1. CdZnTeSe (R3m): r2SCAN+rVV10 ΔE_hull 105 meV per atom, cohesive energy E_c 2.62 eV per atom, mass per unit volume 5.65 g/cm³, formation energy with SOC -0.563 eV per atom
2. β-beryllium diiodide: r2SCAN+rVV10 ΔE_hull 0.0 meV per atom, cohesive energy E_c 2.91 eV per atom, mass per unit volume 4.41 g/cm³, formation energy with SOC -0.631 eV per atom; vs experimental value: BeI2 (phase not stated): cohesive energy = 2.52 eV per atom (heats of formation), density = 4.32 g/cm³ (298 K), formation enthalpy = -192.5 kJ/mol (298.15 K)
3. CuMn(SeO4)2 (C2/m): r2SCAN+U ΔE_hull 102 meV per atom, mass per unit volume 4.53 g/cm³
4. SrLaMgTaO6 (F-43m): r2SCAN ΔE_hull 56 meV per atom, cohesive energy E_c 6.59 eV per atom, mass per unit volume 6.96 g/cm³, formation energy with SOC -3.347 eV per atom
5. AgCdF4 (I4/mcm): r2SCAN ΔE_hull 0.0 meV per atom, cohesive energy E_c 3.16 eV per atom, mass per unit volume 6.14 g/cm³
6. PbZrCl6 (C2/m): r2SCAN+rVV10 ΔE_hull 30 meV per atom, cohesive energy E_c 3.99 eV per atom, mass per unit volume 3.72 g/cm³, formation energy with SOC -1.830 eV per atom
7. RbNpVBr6 (P-31c): r2SCAN+U+rVV10 ΔE_hull 69 meV per atom, mass per unit volume 4.34 g/cm³, formation energy with SOC -1.637 eV per atom
8. NiH3IO6·6H2O (Pc): r2SCAN+rVV10 ΔE_hull 5 meV per atom, cohesive energy E_c 3.57 eV per atom, mass per unit volume 2.87 g/cm³, formation energy with SOC -0.962 eV per atom
9. Fr2NaAcCl6 (Fm-3m): r2SCAN+rVV10 ΔE_hull 28 meV per atom, mass per unit volume 4.41 g/cm³, formation energy with SOC -2.508 eV per atom
10. Ag2NiCrF7 weberite: r2SCAN+U ΔE_hull 9 meV per atom, mass per unit volume 5.32 g/cm³
11. C12H22B12Cl12N4 (P-1): r2SCAN+rVV10 ΔE_hull 157 meV per atom, cohesive energy E_c 4.56 eV per atom, mass per unit volume 1.66 g/cm³
12. Mn5TiO12 (C2/m): r2SCAN+U+rVV10 ΔE_hull 104 meV per atom, mass per unit volume 4.48 g/cm³
13. V3O2(BO3) (P21212): r2SCAN+U ΔE_hull 0.0 meV per atom, mass per unit volume 4.55 g/cm³
14. K2MnSe2 (Ibam): r2SCAN+rVV10 ΔE_hull 0.0 meV per atom, cohesive energy E_c 3.43 eV per atom, mass per unit volume 3.29 g/cm³
15. C16H12I2N4 (P21/c): r2SCAN+rVV10 ΔE_hull 347 meV per atom, cohesive energy E_c 4.99 eV per atom, mass per unit volume 2.16 g/cm³, formation energy with SOC 0.112 eV per atom
16. Rb2BaNp2O7 (I4/mmm): r2SCAN+U ΔE_hull 12 meV per atom, mass per unit volume 6.84 g/cm³
17. copper(I) perrhenate (I41cd): r2SCAN ΔE_hull 1 meV per atom, cohesive energy E_c 5.23 eV per atom, mass per unit volume 5.84 g/cm³, formation energy with SOC -1.421 eV per atom; vs experimental value: CuReO4 (phase not stated): density = 5.7 g/cm³
18. Rb3Sr2PaTe6 (C2/m): r2SCAN+rVV10 ΔE_hull 0.0 meV per atom, cohesive energy E_c 3.88 eV per atom, mass per unit volume 4.95 g/cm³, formation energy with SOC -1.526 eV per atom
19. C20H22Ag2F12O4S4 (P-1): r2SCAN+rVV10 ΔE_hull 264 meV per atom, cohesive energy E_c 4.45 eV per atom, mass per unit volume 2.16 g/cm³
20. Na4NdHo3Te8 (R-3m): r2SCAN+rVV10 (remark: 4f levels left out) ΔE_hull 3 meV per atom, mass per unit volume 5.82 g/cm³, formation energy with SOC -1.548 eV per atom
21. BaMgSbF7 (P21/c): r2SCAN ΔE_hull 70 meV per atom, cohesive energy E_c 4.62 eV per atom, mass per unit volume 4.55 g/cm³, formation energy with SOC -3.368 eV per atom
22. TlAgPuTe3 (Cmcm): r2SCAN+rVV10 ΔE_hull 22 meV per atom, cohesive energy E_c 3.51 eV per atom, mass per unit volume 8.30 g/cm³, formation energy with SOC -0.699 eV per atom
23. AgScZrSe4 (Imma): r2SCAN+rVV10 ΔE_hull 6 meV per atom, cohesive energy E_c 4.85 eV per atom, mass per unit volume 5.33 g/cm³
24. barium cobalt vanadate (R-3): r2SCAN+U ΔE_hull 8 meV per atom, mass per unit volume 4.82 g/cm³